First-principles data

[r2SCAN+rVV10] PbSn₅Cl₁₂ (#12): mean Bader charge (Pb) = 1.34 e, mean Bader charge (Sn) = 1.35 e, mean Bader charge (Cl) = -0.67 e
[r2SCAN] RhCu6 (R-3m): mean Bader charge (Rh) = -0.38 e, mean Bader charge (Cu) = 0.06 e
[r2SCAN] Y3Ir7B2 (R-3m): mean Bader charge (Y) = 1.76 e, mean Bader charge (Ir) = -0.78 e, mean Bader charge (B) = 0.11 e
[r2SCAN+U] HgFeF₆ (#2): mean Bader charge (Hg) = 1.42 e, mean Bader charge (Fe) = 2.24 e, mean Bader charge (F) = -0.61 e
[r2SCAN+rVV10] Sr₂PdAu₃Sb₄ (#115): mean Bader charge (Sr) = 1.46 e, mean Bader charge (Pd) = -0.53 e, mean Bader charge (Au) = -0.84 e, mean Bader charge (Sb) = 0.03 e
[r2SCAN+rVV10] C8H16N2O6Zn (P21/c): mean Bader charge (N) = -1.08 e, mean Bader charge (H) = 0.20 e, mean Bader charge (Zn) = 1.37 e, mean Bader charge (C) = 0.66 e, mean Bader charge (O) = -1.27 e
[r2SCAN] Sc₅Pt₄Cu (#123): mean Bader charge (Sc) = 1.65 e, mean Bader charge (Pt) = -1.73 e, mean Bader charge (Cu) = -1.33 e
[r2SCAN] SrSnV₂O₈ (#15): mean Bader charge (Sr) = 1.71 e, mean Bader charge (Sn) = 2.66 e, mean Bader charge (V) = 2.28 e, mean Bader charge (O) = -1.11 e
[r2SCAN+U] LiMnInF₆ (#102): mean Bader charge (Li) = 0.93 e, mean Bader charge (Mn) = 1.66 e, mean Bader charge (In) = 2.20 e, mean Bader charge (F) = -0.80 e
[r2SCAN] Fe₄Rh₄Pt₅ (#87): mean Bader charge (Fe) = 0.85 e, mean Bader charge (Rh) = -0.18 e, mean Bader charge (Pt) = -0.54 e
[r2SCAN] La₉Mg₅Ni₄ (#123): mean Bader charge (La) = 0.89 e, mean Bader charge (Mg) = -0.26 e, mean Bader charge (Ni) = -1.69 e
[r2SCAN] YScNi2Bi2 (Pm): mean Bader charge (Y) = 1.60 e, mean Bader charge (Sc) = 1.53 e, mean Bader charge (Ni) = -0.84 e, mean Bader charge (Bi) = -0.73 e
[r2SCAN+U] Mg3V2Si4O14 (C2/c): mean Bader charge (Mg) = 1.78 e, mean Bader charge (V) = 1.94 e, mean Bader charge (Si) = 3.33 e, mean Bader charge (O) = -1.61 e
[r2SCAN] Ce₂O(CN₂)₂ (#15): mean Bader charge (Ce) = 2.14 e, mean Bader charge (C) = 1.69 e, mean Bader charge (O) = -1.33 e, mean Bader charge (N) = -1.58 e
[r2SCAN] Hf₂Ta₂AlC₃ (#194): mean Bader charge (Hf) = 2.01 e, mean Bader charge (Ta) = 1.12 e, mean Bader charge (Al) = -0.14 e, mean Bader charge (C) = -2.04 e
[r2SCAN] tetragonal CsN₃: mean Bader charge (Cs) = 0.88 e, mean Bader charge (N) = -0.29 e
[r2SCAN+rVV10] NiGeTe₄ (#10): mean Bader charge (Ni) = 0.13 e, mean Bader charge (Ge) = 0.40 e, mean Bader charge (Te) = -0.13 e
[r2SCAN] Fr₃LaNb₂O₈ (#164): mean Bader charge (Fr) = 0.88 e, mean Bader charge (La) = 2.24 e, mean Bader charge (Nb) = 2.63 e, mean Bader charge (O) = -1.26 e
[r2SCAN+rVV10] Sr₂ScGeSe₅ (#36): mean Bader charge (Sr) = 1.53 e, mean Bader charge (Sc) = 1.80 e, mean Bader charge (Ge) = 0.81 e, mean Bader charge (Se) = -1.14 e
[r2SCAN+rVV10] Ba₈As₃PBr₄ (#166): mean Bader charge (Ba) = 1.36 e, mean Bader charge (As) = -1.87 e, mean Bader charge (P) = -1.90 e, mean Bader charge (Br) = -0.85 e
[r2SCAN] Nb₂Fe₆B (#139): mean Bader charge (Nb) = 1.01 e, mean Bader charge (Fe) = -0.21 e, mean Bader charge (B) = -0.78 e
[r2SCAN] FeIr₂ (#12): mean Bader charge (Fe) = 0.73 e, mean Bader charge (Ir) = -0.37 e
[r2SCAN] La₂Cu₃Al₅ (#72): mean Bader charge (La) = 1.43 e, mean Bader charge (Cu) = -1.79 e, mean Bader charge (Al) = 0.50 e
[r2SCAN] PdZn₂Al (#123): mean Bader charge (Pd) = -1.27 e, mean Bader charge (Zn) = -0.04 e, mean Bader charge (Al) = 1.36 e
[r2SCAN] CaScRh₂ (#123): mean Bader charge (Ca) = 1.26 e, mean Bader charge (Sc) = 1.56 e, mean Bader charge (Rh) = -1.41 e
[r2SCAN] RbTl₂BiF₆ (#14): mean Bader charge (Rb) = 0.91 e, mean Bader charge (Tl) = 0.87 e, mean Bader charge (Bi) = 2.21 e, mean Bader charge (F) = -0.81 e
[r2SCAN+rVV10] C₈H₂₂N₈NiO₁₀ (#2): mean Bader charge (Ni) = 1.39 e, mean Bader charge (C) = 1.29 e, mean Bader charge (O) = -1.27 e, mean Bader charge (N) = -1.07 e, mean Bader charge (H) = 0.44 e
[r2SCAN] CaCu₄Ag₈ (#139): mean Bader charge (Ca) = 1.45 e, mean Bader charge (Cu) = 0.00 e, mean Bader charge (Ag) = -0.18 e
[r2SCAN+rVV10] FrCuCl₃ (#15): mean Bader charge (Fr) = 0.89 e, mean Bader charge (Cu) = 1.01 e, mean Bader charge (Cl) = -0.63 e
[r2SCAN] Ta₄WS₈ (#194): mean Bader charge (Ta) = 1.63 e, mean Bader charge (W) = 1.53 e, mean Bader charge (S) = -1.01 e
[r2SCAN] ScZr5Rh6 (Cmmm): mean Bader charge (Sc) = 1.57 e, mean Bader charge (Zr) = 1.58 e, mean Bader charge (Rh) = -1.58 e
[r2SCAN+rVV10] Hg2MnTa2Se6 (C2/m): mean Bader charge (Hg) = 0.08 e, mean Bader charge (Mn) = 1.16 e, mean Bader charge (Ta) = 1.90 e, mean Bader charge (Se) = -0.85 e